Within r2SCAN+rVV10, Mg2TeSe [P3m1] (300 K) is found to have a frequency below which heat is carried (50%) of 44 cm-1 and a frequency below which heat is carried (90%) of 86 cm-1.
Within r2SCAN with HSE06 band edges, H in an interstitial position (H_i) in Pb3ZrTi2O9 [Cm] is found to have a transition level above valence band (+1/-1) of 2.98 eV and a transition level below conduction band (+1/-1) of 0.40 eV.